When FeSnF4 (space group P-1) is calculated with r2SCAN+U, the electron DOS effective mass is 0.65 m_0, the CB effective density of states at 300 K is 1.3e+19 cm^-3, the energy offset of the next same-spin conduction band is 0.50 eV, the hole effective mass m_p* is 45 m_0, the valence band DOS mass is 21 m_0 and the N_V (300 K) is 2.3e+21 cm^-3.

We ran DFT-r2SCAN on AuSbOS (space group P2_1) and found that its electron DOS effective mass is 1.2 m_0, its CB effective density of states at 300 K is 3.5e+19 cm^-3, its energy separation to the next conduction band is 0.22 eV, its hole effective mass m_p* is 3.4 m_0, its valence band DOS mass is 5.3 m_0 and its N_V (300 K) is 3.1e+20 cm^-3.

We ran r2SCAN+U+rVV10 on K2AgVCl6 (space group I4/m) and found that its electron DOS effective mass is 14 m_0, its CB effective density of states at 300 K is 1.2e+21 cm^-3, its energy offset of the next same-spin conduction band is 0.82 eV, its hole effective mass m_p* is 5.8 m_0, its valence band DOS mass is 6.0 m_0 and its N_V (300 K) is 3.7e+20 cm^-3.

We ran r2SCAN+U on CoGaO3 (space group R-3) and found that its electron DOS effective mass is 6.7 m_0, its CB effective density of states at 300 K is 4.3e+20 cm^-3, its energy separation to the next conduction band is 0.27 eV, its hole effective mass m_p* is 2.8 m_0, its valence band DOS mass is 8.3 m_0 and its N_V (300 K) is 6e+20 cm^-3.

We ran r2SCAN+rVV10 on C24H26Co (space group P-1) and found that its electron DOS effective mass is 4.5 m_0, its CB effective density of states at 300 K is 2.4e+20 cm^-3, its energy offset of the next same-spin conduction band is 0.44 eV, its energy of the opposite-spin conduction band minimum above the CBM is 0.05 eV, its hole effective mass m_p* is 7.2 m_0 and its valence band DOS mass is 4.5 m_0.

When ScTaV2O6 (space group R3) is calculated with r2SCAN+U, the electron DOS effective mass is 6.0 m_0, the CB effective density of states at 300 K is 3.7e+20 cm^-3, the energy offset of the next same-spin conduction band is 0.22 eV, the energy of the opposite-spin conduction band minimum above the CBM is 0.15 eV, the hole effective mass m_p* is 5.4 m_0 and the valence band DOS mass is 5.3 m_0.

When NaLiNbBr6 (space group P-31c) is calculated with r2SCAN+rVV10, the electron DOS effective mass is 3.0 m_0, the CB effective density of states at 300 K is 1.3e+20 cm^-3, the energy offset of the next same-spin conduction band is 0.00 eV, the energy of the opposite-spin conduction band minimum above the CBM is 0.47 eV, the hole effective mass m_p* is 2.6 m_0 and the valence band DOS mass is 1.5 m_0.

When Rb3K3CrCl8 (space group C2/m) is calculated with r2SCAN+U+rVV10, the electron DOS effective mass is 5.8 m_0, the CB effective density of states at 300 K is 3.5e+20 cm^-3, the energy offset of the next same-spin conduction band is 1.13 eV, the energy of the opposite-spin conduction band minimum above the CBM is 1.34 eV, the hole effective mass m_p* is 40 m_0 and the valence band DOS mass is 9.6 m_0.

When Ca5CrN5 (space group C2/m) is calculated with DFT-r2SCAN, the electron DOS effective mass is 1.3 m_0, the CB effective density of states at 300 K is 3.8e+19 cm^-3, the energy separation to the next conduction band is 0.52 eV, the hole effective mass m_p* is 1.7 m_0, the valence band DOS mass is 4.8 m_0 and the N_V (300 K) is 2.7e+20 cm^-3.

When Cs4Rb2SbAs (space group P-6m2) is calculated with r2SCAN+rVV10, the electron DOS effective mass is 0.20 m_0, the CB effective density of states at 300 K is 2.2e+18 cm^-3, the energy separation to the next conduction band is 1.55 eV, the hole effective mass m_p* is 1.9 m_0, the valence band DOS mass is 3.5 m_0 and the N_V (300 K) is 1.6e+20 cm^-3.

We ran r2SCAN+rVV10 on Ag2PbHgCl6 (space group R3) and found that its electron DOS effective mass is 3.6 m_0, its CB effective density of states at 300 K is 1.7e+20 cm^-3, its energy separation to the next conduction band is 1.67 eV, its hole effective mass m_p* is 1.8 m_0, its valence band DOS mass is 7.7 m_0 and its N_V (300 K) is 5.4e+20 cm^-3.

We ran r2SCAN+rVV10 on Ba3GaSb3 (space group Cmce) and found that its electron DOS effective mass is 0.50 m_0, its CB effective density of states at 300 K is 8.7e+18 cm^-3, its energy separation to the next conduction band is 0.25 eV, its hole effective mass m_p* is 0.53 m_0, its valence band DOS mass is 0.62 m_0 and its N_V (300 K) is 1.2e+19 cm^-3.